Crystal; Space group; Theory; Net magnetic moment [μB per formula unit]
Zn2Ni9Mn; P4/mmm, #123; DFT (r2SCAN); 7.93